With r2SCAN+rVV10, we obtain for C6H11NO4 (space group C2, no. 5) an a-axis hole mass mh,a of 2.0 m0 and a hole effective mass along the b axis of 9.8 m0.